1. Zr3Sn (space group #194): MACE-MPA-0 (machine-learned potential) unit cell volume (8 atoms) 178.1 Å³, volume per atom 22.27 Å³
2. baddeleyite-type hafnium oxide: DFT (PBEsol) unit-cell volume 135.4 Å³, number of atoms in the cell 12
3. MoV3S6Se2 (space group #12): PET-MAD-S 1.6 (machine-learned potential) cell volume 430.7 Å³, number of formula units Z 2
4. rutile lead dioxide: DFT (PBE) cell volume V (Z = 2) 88.86 Å³, volume per atom 14.81 Å³
5. Bi8Cd16Sb7AsO48 (space group #146): r2SCANh unit cell volume (hexagonal axes, 240 atoms) 3257 Å³, volume per atom 13.57 Å³
6. ScSn3F9 (space group #148): r2SCAN+rVV10 unit cell volume (hexagonal axes) 1311 Å³, number of formula units Z 6
7. HfPb (space group P4/nmm): DFT (PBEsol) conventional cell volume 101.4 Å³, number of atoms in the cell 4, volume per atom 25.35 Å³
8. Rb3NdTb2Se6 (space group #12): r2SCAN+rVV10 volume of the conventional unit cell (Z = 2) 741.8 Å³
9. RbBO2 (space group R-3c): HSEsol unit-cell volume (hexagonal axes) 1138 Å³, number of formula units Z 18
10. rubidium dimolybdate (Rb2Mo2O7) (space group #15): DFT (r2SCAN) cell volume (44 atoms) 858.0 Å³
11. Ta2SbAsO10 (space group #81): DFT (r2SCAN) cell volume V (14 atoms) 179.2 Å³
12. La6ZnAlC2 (space group #123): DFT (PBEsol) cell volume 269.3 Å³, number of formula units Z 1